First-principles data

Compound, Symmetry, System, lab value, Theory, Remark, Result
CaBe2Ge2, P4/nmm, -, -, r²SCAN, -, resistivity at 300 K (a) 8.4 μΩ cm; resistivity at 300 K (c) 76 μΩ cm
Ag2Pd3Te8, C2/m, -, -, r2SCAN+rVV10, -, states at the Fermi level 0.43 per eV per atom
tetragonal Cu2IrGa, P4/mmm, -, -, r²SCAN, -, "electrons per atom (filled shells, Cu 3d) 9.7; band centre from the Fermi level (filled shells, Cu 3d) -3.13 eV; electrons per atom (filled shells, Ir 5d) 8.3; band centre from the Fermi level (filled shells, Ir 5d) -2.83 eV; electrons per atom (filled shells, Ga 4s) 1.2; band centre from the Fermi level (filled shells, Ga 4s) -7.56 eV"
Sc6SnGe2Te3, C2/m, -, -, r²SCAN, -, mean Bader basin volume (Sc) 12.2 Å³; mean Bader basin volume (Sn) 37.0 Å³; mean Bader basin volume (Ge) 33.0 Å³; mean Bader basin volume (Te) 38.1 Å³
Rb3PaPu2S6, C2/m, -, -, r2SCAN+rVV10, -, "sizes of spin moments (with spin-orbit coupling, Pa) 0.93 μB; sizes of spin moments (with spin-orbit coupling, Pu) 4.78 μB; net spin moment (with spin-orbit coupling) 11.61 μB per formula unit"
rhombohedral Na3MnSc3Se8, R-3m, -, -, r²SCAN, -, volume 23.8 Å³/atom
monoclinic C4H15NO12Si5, P21, -, -, r2SCAN + SOC, -, valence spin splitting 10 meV; valence spin splitting coefficient α 0.06 eV Å; conduction spin splitting 0.00 meV
Ba3CaTe4, Cmmm, -, -, r²SCAN, -, computed band gap 1.92 eV
monoclinic Pb3ZnSeTe3, Pm, -, -, MACE-MPA-0 (machine-learned potential), -, lowest optical phonon at the zone centre (negative if imaginary) 25.43 cm⁻¹
CsBaTaSe4, P21/m, -, -, r2SCAN+rVV10, -, mean Bader charge (Cs) 0.82 e; mean Bader charge (Ba) 1.47 e; mean Bader charge (Ta) 1.79 e; mean Bader charge (Se) -1.02 e
CuIn5Se4S4, P-42m, electrons, -, HSE06 + SOC, -, highest power factor over relaxation time (300 K) 1.6 ×10¹⁰ W/(m K² s); highest power factor over relaxation time (600 K) 4.4 ×10¹⁰ W/(m K² s); highest power factor over relaxation time (900 K) 7.9 ×10¹⁰ W/(m K² s)
perovskite calcium metastannate, -, -, -, r²SCAN, without LO-TO splitting, highest zone-center phonon 725 cm-1
cubic FeRuPtGa, F-43m, -, -, r²SCAN, -, log moment slope with log volume 0.43; hydrostatic bulk modulus 221 GPa
Mg2Zn3Al2, C2/m, -, -, r²SCAN, -, absorption of a small sphere in water (400 to 700 nm) 4.6 μm²/μm³; absorption of a small sphere in water (700 to 1350 nm) 1.4 μm²/μm³
tetragonal Pd5Al7, I4mm, -, -, r²SCAN, -, lowest optical phonon at the zone centre (negative if imaginary) 110.1 cm⁻¹
SrNb2O6(010)/Si(110) junction, -, -, -, r2SCAN+rVV10, -, work of separation 1.42 J/m²; shortest distance across 1.72 Å; interface dipole -1.70 eV
orthorhombic W2VSnS8, Imm2, -, -, HSE12s, -, computed band gap 0.00 eV
rhombohedral La2NiCoO6, R-3, -, -, r2SCAN+U and HSE06, -, highest polar longitudinal frequency 652 cm-1
rhombohedral dilead trioxide, R-3c, -, -, r²SCAN, -, nearest neighbours (Pb–O) 2.17 Å
L12 Cu3Ag, Pm-3m, interstitial F, -, r²SCAN, -, binding energy of one added F atom 1.56 eV; volume that one added F atom takes up 13.0 Å³; change of the cell's net moment with one F atom added 0.00 μB
Cr(100)/LiO(10-10) junction, -, -, -, r2SCAN+rVV10, this method failed a lab check: work of separation, work of separation 4.21 J/m²
cubic xenon, Im-3m, +2.4% shear strain between [001] and [110], "Xe (solid, Fm-3m): exciton binding energy = 1.02 eV (depends on the exciton model applied); unstrained Xe (solid, Fm-3m): refractive index = 1.443 (at 546.1 nm, solid at the triple point)", HSE06+BSE, -, binding energy of the lowest direct exciton 1.594 eV; energy of the lowest bright exciton 5.759 eV; refractive index at 589 nm with excitons 1.596
SrSn4(PO4)6, R-3, -, -, r2SCAN + SOC, -, valence spin splitting 0.00 meV; valence spin splitting coefficient α 0.00 eV Å; conduction spin splitting 0.00 meV; conduction spin splitting coefficient α 0.00 eV Å
Cu2InGaSe4, I-4, -, -, r²SCAN, -, specific heat at 300 K 0.306 J/(g K)
tetragonal AgCuGa2Se4, I-4, -, -, HSE06, -, computed least direct gap 1.31 eV; computed band gap with spin-orbit coupling 1.25 eV
cubic CuSi2, Fm-3m, no spin, -, r²SCAN, -, volume 14.7 Å³/atom
orthorhombic Mg2HfIn4, Cmmm, -, -, r²SCAN, -, unscreened plasma energy of free electrons 4.10 eV; least unscreened plasma energy over polarisations 3.54 eV; lowest plasmon 12.07 eV; plasmonic quality −ε1/ε2 at 633 nm 0.32; sunlight absorbed by an opaque piece 36 %; daylight through a 10 nm film 21 %
orthorhombic Mg5Ge2Bi2, Cmce, -, -, r²SCAN, -, field gradient Vzz (Ge) 9.98 ×10²¹ V/m²; field gradient's asymmetry (Ge) 0.04; quadrupole coupling size (Ge) 47.3 MHz; highest NQR line (Ge) 7.88 MHz; field gradient Vzz (Bi) 55.8 ×10²¹ V/m²; field gradient's asymmetry (Bi) 0.11
Ba3Pd2Bi4, C2/m, -, -, r2SCAN+rVV10, -, "electrons per atom (filled shells, Bi 6p) 4.0; band centre from the Fermi level (filled shells, Bi 6p) -2.41 eV"
monoclinic Ba5La3Sb6, P21, -, -, "r2SCAN+rVV10, for its lowest face", -, surface energy 0.70 J/m²; work function 2.27 eV
monoclinic ZrPt3Ge2Si2, Pm, on the lattice of ZrNi3Ge2Si2, -, HSE03+SOC, -, computed band gap 0.00 eV
hexagonal Au2SnBi, P-6m2, P-6m2 order with 50% unlike pairs, -, BEEF-vdW, -, density of states within about 0.4 eV of the Fermi level 0.444 states/eV per atom; energy relative to the P3m1 order 0.956 meV/atom